Rb2CuCl4 (Cmce) by PBEsol (remark: in its own antiferromagnetic order) -> magnetic moment 0.00 μB per formula unit
Mg2Al2Se5 (P-3m1) by optB86b-vdW -> magnetic moment 0.00 μB per formula unit
LiPtGa2 (Fm-3m) by PBE -> magnetic moment 0.00 μB per formula unit
CsRb3Zn2F9 (P-3m1) by r2SCAN -> magnetic moment 1.00 μB per formula unit
Ba2NiGe3 (Fmmm) by r2SCAN -> magnetic moment 0.00 μB per formula unit
Mn3Fe3Sn2 (P-6m2) by r2SCAN (remark: another spin order may be lower) -> magnetic moment 16.77 μB per formula unit
SrNi2V2O8 (R-3) by r2SCAN+U -> magnetic moment 0.00 μB per formula unit
Si2SbH7 (Pmn21) by r2SCAN+D4 -> magnetic moment 0.00 μB per formula unit
V3Rh2 (I4/mmm) by r2SCAN -> magnetic moment 0.00 μB per formula unit
ZrP2O6F2 (P-3m1) by HSE06+D3 -> magnetic moment 0.00 μB per formula unit
Ca2NiCoN2 (P42/mnm) by r2SCAN -> magnetic moment 1.00 μB per formula unit
CdCoO2 (P-4m2) by HSE06 (remark: not the ground state) -> magnetic moment 3.00 μB per formula unit